DFT results

When CoTaTi$_4$ (#65) is calculated with r²SCAN, the volume of the unit cell is 193.0 Å³ and the number of atoms in the cell is 12.
We ran r²SCAN on In$_5$RuY (#123) and found that its volume of the unit cell is 160.2 Å³ and its number of atoms in the cell is 7.
We ran r²SCAN on AlFe$_2$O$_4$ (#74) (remark: not the ground state) and found that its volume of the unit cell is 284.5 Å³ and its number of formula units Z is 4.
When W$_{31}$Ta (#225) is calculated with r²SCAN, the volume of the unit cell (Z = 4) is 2042 Å³.
We ran MACE-MPA-0 (machine-learned potential) on InZrSc5Sn (Amm2) and found that its volume of the unit cell is 365.0 Å³, its number of atoms in the cell is 16 and its volume per atom is 22.82 Å³.
We ran PET-OMat-S+D3(BJ) (machine-learned potential) on CuNa$_2$KO$_2$ (#107) and found that its volume of the unit cell is 199.0 Å³ and its number of atoms in the cell is 12.
We ran r²SCAN on Zn$_{15}$Fe (#187) and found that its volume of the unit cell (Z = 1) is 221.4 Å³.
We ran HSE06 on HfAsBi (#129) and found that its volume of the unit cell (Z = 2) is 142.3 Å³.